Q: What does r²SCAN give for a (001) slab of monoclinic yttrium oxide hydroxide?
A: The specific surface energy is 0.42 J/m^2.